Simulation summary

r2SCAN meta-GGA gives AgBC4P2N2 (Cmm2) a mean distance from P to its nearest neighbour of 1.542 Å.